DFT results

| crystal | symmetry | functional | result |
|---|---|---|---|
| Gd4UN5 | I4/m | r2SCAN | magnitude of ms(Gd) with SOC 6.91 Bohr magnetons; magnitude of ms(U) with SOC 1.11 Bohr magnetons |
| PtV2S6 | C2/m | r²SCAN+rVV10 | magnitude of ms(V) with SOC 1.07 Bohr magnetons |
| CrZrSbO6 | P42nm | r²SCAN+U | magnitude of ms(Cr) with SOC 2.45 Bohr magnetons |
| TlCuAlF6 | C2 | r2SCAN | magnitude of ms(Cu) with SOC 0.78 Bohr magnetons; total spin moment M_spin with spin–orbit coupling (SOC) 1.00 μB per formula unit |
| Ra2CmOsO6 | Fm-3m | r2SCAN | absolute local spin moment on curium including SOC 6.06 Bohr magnetons; magnitude of ms(Os) with SOC 1.29 Bohr magnetons; total spin moment M_spin with spin–orbit coupling (SOC) 3.93 μB per formula unit |
| Ca2FeAuN | P4/mmm | r2SCAN | magnitude of ms(Fe) with SOC 2.26 Bohr magnetons |
| CuZn2Ta2O8 | C2/c | r²SCAN+U | magnitude of ms(Cu) with SOC 0.75 Bohr magnetons; total spin moment M_spin with spin–orbit coupling (SOC) 1.00 μB per formula unit |
| LiScUS4 | Imma | r2SCAN | magnitude of ms(U) with SOC 1.77 Bohr magnetons; total spin moment M_spin with spin–orbit coupling (SOC) 1.90 μB per formula unit |